DFT results

r²SCAN+rVV10 gives monoclinic Sc₄SnBiTe₂ (space group P2/m) a N_5p(EF) of Te in states/(eV·Te atom) of 0.048.
DFT-r2SCAN gives monoclinic La₈IrAg₂ (space group C2/m) a N_5d(EF) of La in states/(eV·La atom) of 0.96, a N_4f(EF) of La in states/(eV·La atom) of 0.11, a N_5d(EF) of Ir in states/(eV·Ir atom) of 0.33 and a N_4d(EF) of Ag in states/(eV·Ag atom) of 0.047.
DFT-r2SCAN predicts that orthorhombic Ca₃Ag₂In (space group Cmmm) has a N_3d(EF) of Ca in states/(eV·Ca atom) of 0.44, a N_4d(EF) of Ag in states/(eV·Ag atom) of 0.026, a N_5s(EF) of In in states/(eV·In atom) of 0.036 and a N_5p(EF) of In in states/(eV·In atom) of 0.65.
DFT-r2SCAN predicts that tetragonal Cu₂MnSb (space group P4/mmm) has a N_3d(EF) of Cu in states/(eV·Cu atom) of 0.12, a N_3d(EF) of Mn in states/(eV·Mn atom) of 0.59, a N_5s(EF) of Sb in states/(eV·Sb atom) of 0.049 and a N_5p(EF) of Sb in states/(eV·Sb atom) of 0.41.